Crystal; Space group; Theory; Result
V2CoIrGe2; Pm; DFT (r2SCAN); "shear modulus μ 82.9 GPa; Young's modulus (Y) 218 GPa; Poisson's ratio 0.31; ρ_calc 9.21 g/cm^3; modulus of hydrostatic compression 196 GPa; universal anisotropy 0.14"
Ba2Pd2Ga3; C2/m; DFT (r2SCAN); "shear modulus μ 22.6 GPa; Young's modulus (Y) 60.2 GPa; Poisson's ratio 0.33; ρ_calc 6.91 g/cm^3; modulus of hydrostatic compression 58.2 GPa; universal anisotropy 2.0"
MnGa31Sb24As8; Cm; r²SCAN+rVV10; "shear modulus μ 32 GPa; Young's modulus (Y) 82 GPa"
Co5Ga6; Immm; DFT (PBEsol); "shear modulus μ 86 GPa; Young's modulus (Y) 223 GPa"
ErRu2Si2; I4/mmm; DFT (r2SCAN); "shear modulus μ 86.1 GPa; Young's modulus (Y) 220 GPa; Poisson's ratio 0.28; ρ_calc 8.68 g/cm^3; modulus of hydrostatic compression 166 GPa; universal anisotropy 0.23"
Zr8Pd3Cu; P4/mmm; DFT (r2SCAN); "shear modulus μ 48.2 GPa; Young's modulus (Y) 128 GPa; Poisson's ratio 0.33; ρ_calc 7.75 g/cm^3; modulus of hydrostatic compression 125 GPa; universal anisotropy 0.71"
LiGaGeO4; R-3; DFT (r2SCAN); "shear modulus μ 35.2 GPa; Young's modulus (Y) 92.5 GPa; Poisson's ratio 0.31; ρ_calc 4.07 g/cm^3; modulus of hydrostatic compression 82.2 GPa; universal anisotropy 0.48"
ScNi2Si; P63/mmc; DFT (r2SCAN); "shear modulus μ 80.9 GPa; Young's modulus (Y) 206 GPa; Poisson's ratio 0.27; ρ_calc 5.81 g/cm^3; modulus of hydrostatic compression 146 GPa; universal anisotropy 0.14"
ordered Hf0.5Zr0.5Rh; Fm-3m; DFT (r2SCAN); "shear modulus μ 22 GPa; Young's modulus (Y) 64 GPa"
TiPN3; C2/c; DFT (r2SCAN); "shear modulus μ 142 GPa; Young's modulus (Y) 354 GPa; Poisson's ratio 0.25; ρ_calc 4.08 g/cm^3; modulus of hydrostatic compression 230 GPa; universal anisotropy 0.26"
PdSi64; R-3m; DFT (r2SCAN); "shear modulus μ 67.0 GPa; Young's modulus (Y) 163 GPa; Poisson's ratio 0.22; ρ_calc 2.42 g/cm^3; modulus of hydrostatic compression 96.9 GPa; universal anisotropy 0.21"
TiNbN2; P4/mmm; DFT (r2SCAN); "shear modulus μ 173 GPa; Young's modulus (Y) 437 GPa; Poisson's ratio 0.27; ρ_calc 6.90 g/cm^3; modulus of hydrostatic compression 312 GPa; universal anisotropy 0.59"
V3N2; R-3c; DFT (r2SCAN); "shear modulus μ 137 GPa; Young's modulus (Y) 356 GPa; Poisson's ratio 0.30; ρ_calc 6.18 g/cm^3; modulus of hydrostatic compression 300 GPa; universal anisotropy 0.19"
La5As4S; I4/mmm; r²SCAN+rVV10; "shear modulus μ 44.8 GPa; Young's modulus (Y) 112 GPa; Poisson's ratio 0.25; ρ_calc 5.95 g/cm^3; modulus of hydrostatic compression 74.5 GPa; universal anisotropy 0.97"
Ca2Ir2Zn3Ga; Cm; DFT (r2SCAN); "shear modulus μ 26.0 GPa; Young's modulus (Y) 67.5 GPa; Poisson's ratio 0.30; ρ_calc 7.98 g/cm^3; modulus of hydrostatic compression 50.8 GPa; universal anisotropy 1.7"
Sc3B3N; P-3m1; DFT (PBEsol); "shear modulus μ 102 GPa; Young's modulus (Y) 252 GPa"